Calculated properties

| Formula | Space group | Functional | Real part of the dielectric function at 633 nm | Dielectric loss factor ε″ at 633 nm wavelength |
|---|---|---|---|---|
| Mg₂In | Pnma | r2SCAN | -35 | 18 |
| Sc₄Pt₃Al₁₆ | P4/mmm | r2SCAN | 2.4 | 26 |
| MnP-type iridium monosilicide | Pnma | r2SCAN | 13 | 7.8 |
| La₂Mg₄NiAg | Amm2 | r2SCAN | -10 | 24 |